DFT results

WC+U gives CdMn2O4 (Fddd) a magnetic moment per formula unit of 0.00 μB. HSEsol predicts that Al2 Ni5 Pd6 Pt3 (C2, No. 5) (remark: doubtful; another spin order may be lower) has a net moment per formula unit of 5.42 μB. DFT (LDA) predicts that Br6 Ti1 Y1 (Fm-3m, No. 225) (remark: another spin order may be lower) has a total magnetic moment of 1.00 μB per formula unit. r²SCAN+rVV10 gives ZnBeGe2N4 (Pmn21) a magnetic moment of 0.00 μB/formula unit.